DFT results

Calculations on a sheet of PbSnSe2 (two layers, turned 180°, Pb over Se) with r²SCAN (remark: doubtful) yield a workfunction of 5.4 eV.

With r²SCAN, we obtain for the (110) surface of Sr2Cu2Al (Immm) a workfunction of 2.2 eV.